First-principles data

Q: What does DFT (r2SCAN) give for HfTi4N5 (R-3m)?
A: The bulk modulus B is 280 GPa.